BiIn₃P₂ (I4̄m2, no. 119)
functional: PBEsol
cell volume V: 349.1 Å³
number of formula units Z: 2
volume per atom: 29.09 Å³

ordered MoS₀.₅Se₁.₅ (Pmm2, no. 25)
functional: r2SCAN+D3(BJ)
cell volume V: 238.3 Å³
number of atoms in the cell: 12
volume per atom: 19.86 Å³

Cl₄Te (C2/c, no. 15)
functional: PBEsol
cell volume V: 2673 Å³
number of formula units Z: 16

ordered Hf₀.₅Zr₀.₅N (P3̄m1, no. 164)
functional: MACE-MPA-0 (machine-learned potential)
cell volume V (4 atoms): 49.20 Å³

orthorhombic O₅V₂ (Pmmn, no. 59)
functional: CHGNet 0.3.0+D3(BJ) (machine-learned potential)
cell volume V (14 atoms): 177.1 Å³

Mg₂O₆SiZr (R3, no. 146)
functional: SevenNet-0 (machine-learned potential)
cell volume V (hexagonal axes): 310.6 Å³
number of atoms in the cell: 30
volume per atom: 10.35 Å³

Zr5Ru6Al (Immm)
functional: r2SCAN
cell volume V: 400.6 Å³
number of atoms in the cell: 24
volume per atom: 16.69 Å³

FeO₃Sb (Pcca, no. 54)
functional: r2SCAN
cell volume V: 276.6 Å³
number of formula units Z: 4